formula & space group & method & result \\
\hline
ZrTaCr & Imma, No. 74 & r2SCAN meta-GGA & maximum ρλ over the transport axes 13.7 ×10⁻¹⁶ Ω m² \\
NbFe4Al3 & P4/mmm & r2SCAN meta-GGA & maximum ρλ over the transport axes 41.9 ×10⁻¹⁶ Ω m² \\
La2Ni4Ga3 & Cmce & r2SCAN meta-GGA & maximum ρλ over the transport axes 23.4 ×10⁻¹⁶ Ω m² \\
Y$_3$CuAl$_3$Ge$_2$ & P-62m, No. 189 & r2SCAN meta-GGA & maximum ρλ over the transport axes 27.6 ×10⁻¹⁶ Ω m² \\
Sc$_2$Zn$_2$Ga$_3$ & Cmcm, No. 63 & r2SCAN meta-GGA & maximum ρλ over the transport axes 43.0 ×10⁻¹⁶ Ω m² \\
Ca$_4$Zn$_3$Sn & R-3m, No. 166 & r2SCAN meta-GGA & maximum ρλ over the transport axes 13.7 ×10⁻¹⁶ Ω m² \\
BaPdZrSe3 & P21/m & r²SCAN+rVV10 & maximum ρλ over the transport axes 900 ×10⁻¹⁶ Ω m² \\
AgBiSn$_2$Se$_4$ & P2/m, No. 10 & r²SCAN+rVV10 & maximum ρλ over the transport axes 190 ×10⁻¹⁶ Ω m² \\
Y$_2$AgAu$_3$Ga$_4$ & P-4m2, No. 115 & r2SCAN meta-GGA & maximum ρλ over the transport axes 15.6 ×10⁻¹⁶ Ω m² \\
Ti2V3C4 & C2/m & r2SCAN meta-GGA & maximum ρλ over the transport axes 20.5 ×10⁻¹⁶ Ω m² \\
Mg$_2$ZrPt$_3$ & P-3m1, No. 164 & r2SCAN meta-GGA & maximum ρλ over the transport axes 11.5 ×10⁻¹⁶ Ω m² \\
Sr$_2$Zn$_6$Ge$_3$ & P-62m, No. 189 & r2SCAN meta-GGA & maximum ρλ over the transport axes 70.8 ×10⁻¹⁶ Ω m² \\
BaIrCuAl$_5$ & Imm2, No. 44 & r2SCAN meta-GGA & maximum ρλ over the transport axes 30.0 ×10⁻¹⁶ Ω m² \\
ScPdAgAu & I-4m2, No. 119 & r2SCAN meta-GGA & maximum ρλ over the transport axes 17.2 ×10⁻¹⁶ Ω m² \\
LaMg5Ag4 & P4/mmm & r2SCAN meta-GGA & maximum ρλ over the transport axes 18.5 ×10⁻¹⁶ Ω m² \\
Sr$_2$EuMoO$_6$ & P2$_1$/c, No. 14 & r2SCAN meta-GGA & maximum ρλ over the transport axes 126 ×10⁻¹⁶ Ω m²; degree of spin polarization of the current 100 % \\
ScTaRu & Cmcm, No. 63 & r2SCAN meta-GGA & maximum ρλ over the transport axes 20.9 ×10⁻¹⁶ Ω m² \\
NiAu$_2$Sb$_6$ & P-31m, No. 162 & r²SCAN+rVV10 & maximum ρλ over the transport axes 20.3 ×10⁻¹⁶ Ω m² \\
Sr$_8$PdBi$_5$ & I-4, No. 82 & r²SCAN+rVV10 & maximum ρλ over the transport axes 75.4 ×10⁻¹⁶ Ω m² \\
SnSb3 & Pmm2 & r²SCAN+rVV10 & maximum ρλ over the transport axes 19.3 ×10⁻¹⁶ Ω m² \\
Y$_6$Ga$_2$O & P2$_1$/c, No. 14 & r2SCAN meta-GGA & maximum ρλ over the transport axes 85.1 ×10⁻¹⁶ Ω m²; degree of spin polarization of the current 94 % \\
Y5In3S & P63/mcm & r2SCAN meta-GGA & maximum ρλ over the transport axes 51.1 ×10⁻¹⁶ Ω m²; degree of spin polarization of the current -16 % \\
Sc$_6$Pt$_2$Ga & Immm, No. 71 & r2SCAN meta-GGA & maximum ρλ over the transport axes 42.6 ×10⁻¹⁶ Ω m² \\
Cu$_2$SBr$_2$ & C2/m, No. 12 & r2SCAN meta-GGA & maximum ρλ over the transport axes 91.4 ×10⁻¹⁶ Ω m² \\
ordered Hf$_{0.5}$Zr$_{0.5}$ZnGa & P-3m1, No. 164 & r2SCAN meta-GGA & maximum ρλ over the transport axes 25.4 ×10⁻¹⁶ Ω m² \\
Pd$_{15}$Zn$_4$Bi & P4/mmm, No. 123 & r2SCAN meta-GGA & maximum ρλ over the transport axes 15.9 ×10⁻¹⁶ Ω m² \\
FeIr$_3$Al$_4$ & P4/mmm, No. 123 & r2SCAN meta-GGA & maximum ρλ over the transport axes 24.1 ×10⁻¹⁶ Ω m² \\
ScZr$_4$Ru$_5$ & P4/mmm, No. 123 & r2SCAN meta-GGA & maximum ρλ over the transport axes 23.7 ×10⁻¹⁶ Ω m² \\
Ba4AgGe & C2/c & r2SCAN meta-GGA & maximum ρλ over the transport axes 134 ×10⁻¹⁶ Ω m² \\
TiV$_3$Ge$_2$C$_2$ & P3m1, No. 156 & r2SCAN meta-GGA & maximum ρλ over the transport axes 30.5 ×10⁻¹⁶ Ω m² \\
BaMg$_{11}$ & I4$_1$/amd, No. 141 & r2SCAN meta-GGA & maximum ρλ over the transport axes 39.3 ×10⁻¹⁶ Ω m² \\
La$_2$PdCu$_4$Ge$_3$ & P-4m2, No. 115 & r2SCAN meta-GGA & maximum ρλ over the transport axes 28.3 ×10⁻¹⁶ Ω m² \\